{"compound": "Cu2Al3 with In on 2 of 12 Al sites", "method": "DFT (r2SCAN)", "remark": "it fails the test of stability", "volume change on forming from the elements [%]": 0.696, "heat of formation [eV/atom]": -0.134, "energy above competing phases [eV/atom]": 0.058}
{"compound": "NiAl4Ga", "space_group": "P4/mmm, tetragonal", "method": "PBEsol+DMFT", "electronic heat capacity coefficient γ [mJ/(mol K²)]": 3.930}
{"compound": "SrCa2Au2", "space_group": "Cmc21, orthorhombic", "method": "DFT (r2SCAN)", "energy above hull [meV/atom]": 58, "cohesive energy [eV/atom]": 3.24, "states at Fermi level [per eV per atom]": 0.53, "unenhanced Sommerfeld coefficient [mJ/(mol K²)]": 6.25, "density [g/cm³]": 6.13, "formation energy with spin-orbit coupling [eV/atom]": -0.686}
{"compound": "Zr4CuPdAs6", "space_group": "I-42m, tetragonal", "method": "PBEsol+DMFT", "electronic heat capacity coefficient γ [mJ/(mol K²)]": 11.04}
{"compound": "Ca3SSe2", "space_group": "Immm", "method": "DFT-PBEsol", "lowest optical phonon at the zone centre (negative if imaginary) [cm⁻¹]": 108.6, "mean electronic relative permittivity": 5.637, "mean linear thermal expansion coefficient at 300 K [10⁻⁶/K]": 14.04, "mean Grüneisen parameter at 300 K": 1.440, "heat capacity at constant pressure at 300 K [J/(mol K)]": 143.88, "entropy at 298.15 K [J/(mol K)]": 196.92}
{"compound": "amorphous Sn20.3Zn19.5O60.2", "method": "r2SCAN+rVV10", "remark": "a learned potential made the glass", "vibrational entropy at 300 K [k_B per atom]": 2.55, "zero-point energy [meV/atom]": 64.2}
{"compound": "Mg3BN3", "space_group": "P63/m, hexagonal", "method": "DFT (r2SCAN)", "vibrational entropy (50 K) [J/(mol K)]": 1.4, "vibrational entropy (100 K) [J/(mol K)]": 10.5, "vibrational entropy (200 K) [J/(mol K)]": 47.6, "vibrational entropy (298 K) [J/(mol K)]": 86.8, "vibrational entropy (600 K) [J/(mol K)]": 181.3, "vibrational entropy (1000 K) [J/(mol K)]": 263.2}
{"compound": "Ti2CrIr2CuGa2", "space_group": "P-4m2, tetragonal", "system": "+1% [100] uniaxial strain", "method": "PBEsol+DMFT", "electronic heat capacity coefficient γ [mJ/(mol K²)]": 42.712}